First-principles data

Calculations on Ga13BiAs12 [R3] with r2SCAN yield a unit cell volume (hexagonal axes, Z = 3) of 1821 Å³.
Calculations on Al3BAs4 [R3m] with SevenNet-l3i5 (machine-learned potential) yield a cell volume (hexagonal axes) of 510.8 Å³ and a number of atoms in the cell of 24.